Simulation summary

compound & space group & functional & remark & alloy formation enthalpy from the I4/mmm parent compounds LaFe2C2 and LaMo2C2 [meV per atom] \\
\hline
LaFeMoC2 & I-4m2 & LDA & doubtful: it includes the strain energy of another functional's geometry & 57.63 \\